Calculated properties

Au2AlSn [P21/m] by r²SCAN → density of states at the Fermi level 0.30 per eV per atom
GaTeCl [Pnnm, orthorhombic] by r2SCAN+rVV10 → stiffness coefficient c44 9.3 GPa, stiffness coefficient c55 27.1 GPa, stiffness coefficient c66 11.3 GPa
BaAg2SiTe2Se2 [C2, monoclinic] by r2SCAN with spin–orbit coupling (remark: The undoped crystal's own electrons and holes change the coefficient by 10 μV/K or more up to 10¹⁸ per cm³ at 600 K and up to 10¹⁹ at 900 K, and the second set's often at heavier doping and lower temperature too. Those values hang on the gap, and on giving electrons and holes the same relaxation time. r2SCAN usually makes a gap too narrow. HSE06 gives these bands a gap of 0.93 eV) → undoped electrical conductivity over relaxation time at 300 K 3.5e-05 ×10¹⁸ per Ω m s, undoped electrical conductivity over relaxation time at 600 K 0.016 ×10¹⁸ per Ω m s, undoped electrical conductivity over relaxation time at 900 K 0.16 ×10¹⁸ per Ω m s
Nb4Ru5Ir4 [I4/m, tetragonal] by r²SCAN → density of states at the Fermi level 0.61 per eV per atom
Rb3VO3S [R3c] by r2SCAN+rVV10 → formation energy -2.17 eV atom⁻¹
PdScF6 [P-1, triclinic] by r²SCAN → hole eff. mass (22° from [1−10]) 8.2 m₀, hole effective mass at 5 degrees from the crystallographic c direction 24 m₀
Tl6SeI4 [P4/mnc, tetragonal] by r2SCAN and r2SCAN+rVV10 → highest polar longitudinal optical phonon frequency 141 1/cm
PtBe5 [F-43m, cubic], valence-band holes by r2SCAN with spin–orbit coupling (remark: The undoped crystal's own electrons and holes change the coefficient by 10 μV/K or more up to 10¹⁹ per cm³ at 300 K, up to 10²⁰ at 600 K and up to 10²⁰ at 900 K, and the second set's often at heavier doping and lower temperature too. Those values hang on the gap, and on giving electrons and holes the same relaxation time. HSE06 gives these bands a gap of 0.31 eV) → thermoelectric power at 300 K and a carrier density of 1e+18 cm⁻³ 101 μV/K, thermoelectric power at 300 K and a carrier density of 1e+19 cm⁻³ 216 μV/K, thermoelectric power at 300 K and a carrier density of 1e+20 cm⁻³ 129 μV/K, thermoelectric power at 300 K and a carrier density of 1e+21 cm⁻³ 36 μV/K
Hf2TiS6 [C2/m], Al on Ti's site by DD-RSH-CAM (remark: further charges may be stable) → trap level E_t − E_v (1-/1+) 0.08 eV, trap depth E_c − E_t (1-/1+) 1.44 eV
Li2LaGaO4 [I-42m, tetragonal] by r2SCAN+D3(BJ)-ATM → minimum optical phonon frequency ω_min at the Γ point (imaginary modes negative) 168.7 1/cm, ⟨ε_∞⟩ 3.765, isotropically averaged refractive index n(λ → ∞) 1.940, n_e − n_o 0.016
SrPdIn2Ge [I4mm, tetragonal] by r²SCAN → unscreened free-carrier plasma energy ħω_p 5.04 eV, minimum principal-axis bare plasma energy ħω_p,min 4.89 eV, lowest plasmon energy 12.27 eV, absorptance averaged over the solar spectrum in the opaque limit 44 %, luminous transmittance T_lum for a 10 nm thin film 16 %, spectral width of the hyperbolic regime 0.00 eV
Pd5Zn [R32, rhombohedral] by r²SCAN → Pd 4d partial density of states at the Fermi level per eV per Pd atom 1.52, Zn 3d partial density of states at the Fermi level per eV per Zn atom 0.011
Tl4Tb3YS8 [R-3m, rhombohedral] by HSE (remark: 4f levels left out) → calculated band-gap energy 2.09 eV
Cs2Co3S4 [Ibam, orthorhombic] by r2SCAN shifted to the HSE06 gap → refractive index n (λ → ∞) 2.19, electronic part of the relative permittivity (ε_el) 4.79, refractive index at 589 nm 2.32, birefringence in the long-wavelength limit 0.239, birefringence at 589 nm 0.336, Abbe number V_d 9.3
LaY3Pt8 [P3m1, trigonal] by r²SCAN → absorption cross section per particle volume (C_abs/V) for a small sphere immersed in water, 400 to 700 nm 13 μm²/μm³, absorption cross section per particle volume (C_abs/V) for a small sphere immersed in water, 700 to 1350 nm 4.6 μm²/μm³
MoAl4 [I4/m, tetragonal] by LDA → mean atomic volume 14.8 Å³/atom
P2S3 [Pmn21], As substituting for P, 1 in 16 by r2SCAN+D3(BJ) (remark: doubtful: the cell isn't fully relaxed) → calculated largest energy gap near the Fermi level 2.469 eV, calculated HOMO-LUMO gap 2.469 eV
Sr6AgIn3 [P21/m] by r²SCAN → Ag 4d electron count per atom (filled states) 9.9, silver 4d band centre (filled states only, Fermi level at zero) -4.86 eV, In 5s electron count per atom (filled states) 1.6, indium 5s band centre (filled states only, Fermi level at zero) -5.13 eV, In 5p electron count per atom (filled states) 3.1, indium 5p band centre (filled states only, Fermi level at zero) -1.17 eV
CaScNi2Ga2 [P-3m1, trigonal] by MACE-MPA-0 (machine-learned potential) → minimum optical phonon frequency ω_min at the Γ point (imaginary modes negative) 91.90 1/cm
Cs2GeCl6 [Fm-3m, cubic] by r2SCAN+rVV10 → density 3.50 g cm⁻³, E_compound − E_competing phases -62 meV atom⁻¹, atomisation energy per atom 3.24 eV atom⁻¹ [experiment: density 3.45 g/cm³ ((NH4)2PtCl6 type, single crystal)]
Ra2SrMoO6 [C2/m, monoclinic] by r2SCAN+U → mean atomic volume 16.3 Å³/atom
ordered Bi2Te2.5Se0.5 [C2/m, monoclinic] by r2SCAN with spin–orbit coupling (remark: The undoped crystal's own electrons and holes change the coefficient by 10 μV/K or more up to 10²¹ per cm³ at 300 K, up to 10²¹ at 600 K and up to 10²¹ at 900 K, and the second set's often at heavier doping and lower temperature too. Those values, of which some even have their sign reversed, hang on the overlap, and on giving electrons and holes the same relaxation time. r2SCAN can close a real gap. HSE06 gives these bands no gap) → S (undoped, 300 K) -15 μV/K, S (undoped, 600 K) -29 μV/K, S (undoped, 900 K) -48 μV/K
Ag2Cu2TeO6 [C2/m, monoclinic], (010) slab, outermost layer AgCuO2, subsurface TeO2, from the bulk band edges by HSE → surface ionization energy 6.30 eV
Ag2In2Te3Se [C2, monoclinic] by r2SCAN+rVV10 → stiffness coefficient c46 -0.4 GPa
Sr(SH)I [P63mc, hexagonal] by an optimally tuned hybrid (PBE-based) → tuned short-range Fock exchange fraction α 47.7 %, Wannier spread Ω of the orbital used for tuning 2.93 Å²
BaCu2Sb2Se6 [P-1] by r2SCAN+rVV10 → convex hull distance ΔE_hull 150 meV atom⁻¹, atomisation energy per atom 3.46 eV atom⁻¹, density 4.93 g cm⁻³, E_form (SOC) -0.515 eV atom⁻¹
LaIr2P [Cmcm, orthorhombic] by r²SCAN → mean atomic volume 18.4 Å³/atom
BiAlS3 [P21/c, monoclinic] by r2SCAN+rVV10 → formation energy -0.81 eV atom⁻¹
Ca3Mg4Si4 [Immm, orthorhombic] by r²SCAN → V_zz(Mg) -0.56 ×10²¹ V/m², quadrupole asymmetry parameter for magnesium 0.40, magnitude of the Mg quadrupole coupling constant 2.71 MHz, highest zero-field quadrupole resonance frequency of the Mg nuclei 0.790 MHz
InAlP2(110)–CoSi2 interface by r²SCAN → interface energy E_int 1.50 J/m^2
RhPtGa2 [P4/mmm, tetragonal] by r²SCAN → absorption cross section per particle volume (C_abs/V) for a small sphere immersed in water, 400 to 700 nm 17 μm²/μm³, absorption cross section per particle volume (C_abs/V) for a small sphere immersed in water, 700 to 1350 nm 6.1 μm²/μm³
Sr2MgGe2O7 [P-421m], Sb on Ge's site by r2SCAN with HSE06 band edges → trap level E_t − E_v (0/1+) 3.42 eV, trap depth E_c − E_t (0/1+) 2.07 eV, trap level E_t − E_v (1-/0) 3.93 eV, trap depth E_c − E_t (1-/0) 1.56 eV